formula; space group; case; method; result
Nb9MoO25; C2; (001) surface, ending in O over NbO and O and, on the other side, ending in O over O; r2SCAN+U; "average surface formation energy 1.14 J m-2; tensile surface stress averaged over both faces and all in-plane directions 0.6 N/m"
Sc8C3N(01-12) surface; R-3m, rhombohedral; Sc4CN-terminated, with Sc4C2 beneath and, on the other side, Sc4C2-terminated, with Sc4CN beneath; DFT (r2SCAN); "average surface formation energy 1.23 J m-2; tensile surface stress averaged over both faces and all in-plane directions 1.5 N/m"
C15 HfZn2(100) surface; Fd-3m, cubic; terminated by 2 Zn, with Hf beneath and, on the other side, Hf-terminated, with 2 Zn beneath; DFT (r2SCAN); "average surface formation energy 1.92 J m-2; tensile surface stress averaged over both faces and all in-plane directions 1.7 N/m"
TmCuSi(0001) surface; P6_3/mmc, hexagonal; CuSi-terminated, with Tm beneath and, on the other side, Tm-terminated, with CuSi beneath; DFT (r2SCAN); "average surface formation energy 1.91 J m-2; tensile surface stress averaged over both faces and all in-plane directions 1.7 N/m"
monoclinic Cr3S4(001) surface; -; S-terminated, with Cr beneath and, on the other side, Cr-terminated, with S beneath; DFT (r2SCAN); "average surface formation energy 1.05 J m-2; tensile surface stress averaged over both faces and all in-plane directions 0.8 N/m"
MnSi4P4(001) surface; P1, triclinic; Si-terminated, with P, Si and P beneath and, on the other side, P-terminated, with Si, P and Mn beneath; DFT (r2SCAN); "average surface formation energy 1.22 J m-2; tensile surface stress averaged over both faces and all in-plane directions 1.3 N/m"
Fe7Pt; Im-3m; (110) surface, ending in Fe3Pt over 4 Fe and, on the other side, ending in 4 Fe over Fe3Pt; DFT (r2SCAN); "average surface formation energy 2.37 J m-2; tensile surface stress averaged over both faces and all in-plane directions 1.9 N/m"
Mg4Ir7As6(100) surface; Im-3m, cubic; Mg4Ir2-terminated, with As beneath and, on the other side, As-terminated, with Ir5As4 beneath; DFT (r2SCAN); "average surface formation energy 1.34 J m-2; tensile surface stress averaged over both faces and all in-plane directions 3.0 N/m"
Y4PdPt3; Pm; (100) surface, ending in Y over Pt and, on the other side, ending in YPt over YPt, Y and Pd; DFT (r2SCAN); "average surface formation energy 1.26 J m-2; tensile surface stress averaged over both faces and all in-plane directions 1.6 N/m"
copper chromium diselenide(10-11) surface; R3m, rhombohedral; Se-terminated, with Cu beneath and, on the other side, Se-terminated, with Cr beneath; DFT (r2SCAN); "average surface formation energy 0.60 J m-2; tensile surface stress averaged over both faces and all in-plane directions 0.4 N/m"
TiTaGe2Sb2; P4mm; (101) surface, ending in Sb over Ge; DFT (r2SCAN); "average surface formation energy 1.32 J m-2; tensile surface stress averaged over both faces and all in-plane directions 1.9 N/m"
C15 LaNi2(111) surface; Fd-3m, cubic; Ni-terminated, with La beneath and, on the other side, La-terminated, with 3 Ni beneath; DFT (r2SCAN); "average surface formation energy 1.21 J m-2; tensile surface stress averaged over both faces and all in-plane directions 3.9 N/m"
C18H10Cl8CuF4N2S2(001) surface; P-1, triclinic; H-terminated, with H (out of CH), C (out of CuC2), C (out of CH), N, C, C (out of CCl) and H beneath and, on the other side, terminated by Cl (out of CCl), with H, H (out of CH), CuC (out of CuC2), C (out of CH), N and C beneath; r2SCAN+rVV10; "average surface formation energy 0.26 J m-2; energy of the lowest unoccupied surface state below the CBM 0.91 eV; tensile surface stress averaged over both faces and all in-plane directions 0.0 N/m"
μ-Nb6Co7(0001) surface; R-3m, rhombohedral; terminated by 3 Co, with Nb beneath and, on the other side, Nb-terminated, with Co beneath; DFT (r2SCAN); "average surface formation energy 2.62 J m-2; tensile surface stress averaged over both faces and all in-plane directions 1.5 N/m"
perovskite-type CeRh3B(110) surface; -; CeRhB-terminated, with 2 Rh beneath and, on the other side, terminated by 2 Rh, with CeRhB beneath; DFT (r2SCAN); "average surface formation energy 1.99 J m-2; tensile surface stress averaged over both faces and all in-plane directions 1.3 N/m"
Zr3Ru3Ge2Si(0001) surface; P-62m, hexagonal; Zr3Si-terminated, with Ru3Ge2 beneath and, on the other side, Ru3Ge2-terminated, with Zr3Si beneath; DFT (r2SCAN); "average surface formation energy 2.55 J m-2; tensile surface stress averaged over both faces and all in-plane directions 1.7 N/m"
Dy2CoGa8(101) surface; P4/mmm, tetragonal; Ga-terminated, with Ga and Dy beneath and, on the other side, Ga-terminated, with Dy beneath; DFT (r2SCAN); "average surface formation energy 1.30 J m-2; tensile surface stress averaged over both faces and all in-plane directions 1.4 N/m"
T2-molybdenum borosilicide(101) surface; -; terminated by a half layer of Mo, with Si beneath and, on the other side, terminated by a half layer of Mo, with B beneath; DFT (r2SCAN); "average surface formation energy 3.17 J m-2; tensile surface stress averaged over both faces and all in-plane directions 2.7 N/m"
Rh4In3Ga(001) surface; P4/mmm, tetragonal; terminated by a half layer of In, with Rh beneath and, on the other side, terminated by a half layer of In, with Rh and Ga beneath; DFT (r2SCAN); "average surface formation energy 1.59 J m-2; tensile surface stress averaged over both faces and all in-plane directions 0.7 N/m"
Ni2Zn3Ge(100) surface; Fd-3m, cubic; terminated by a half layer of Zn, with Zn beneath; DFT (r2SCAN); "average surface formation energy 1.26 J m-2; tensile surface stress averaged over both faces and all in-plane directions 1.1 N/m"
L21 Ni2TiSn(100) surface; -; TiSn-terminated, with 2 Ni beneath and, on the other side, terminated by 2 Ni, with TiSn beneath; DFT (r2SCAN); "average surface formation energy 2.03 J m-2; tensile surface stress averaged over both faces and all in-plane directions 2.4 N/m"
V5Mo2; C2/m; (001) surface, ending in half a plane of V over V and Mo and, on the other side, ending in half a plane of V over Mo; DFT (r2SCAN); "average surface formation energy 3.16 J m-2; tensile surface stress averaged over both faces and all in-plane directions 2.3 N/m"
La2Ni2In(110) surface; P4/mbm, tetragonal; La-terminated, with 2 In beneath and, on the other side, Ni-terminated, with La2Ni2 beneath; DFT (r2SCAN); "average surface formation energy 1.02 J m-2; tensile surface stress averaged over both faces and all in-plane directions 0.9 N/m"
ZrCr2(001) surface; Cmcm, orthorhombic; terminated by 3 Cr, with Zr beneath and, on the other side, Zr-terminated, with Cr beneath; DFT (r2SCAN); "average surface formation energy 2.01 J m-2; tensile surface stress averaged over both faces and all in-plane directions -0.6 N/m"
AgGaTeSe; Cc; (110) surface, ending in Ag over Te and, on the other side, ending in Te over Ga; r2SCAN+rVV10; "average surface formation energy 0.44 J m-2; tensile surface stress averaged over both faces and all in-plane directions 0.4 N/m"
ZrRh4Zn2Ga(101) surface; P4/mmm, tetragonal; terminated by a half layer of Rh, with 2 Zn beneath and, on the other side, terminated by a half layer of Rh, with Rh and ZrGa beneath; DFT (r2SCAN); "average surface formation energy 2.32 J m-2; tensile surface stress averaged over both faces and all in-plane directions 2.0 N/m"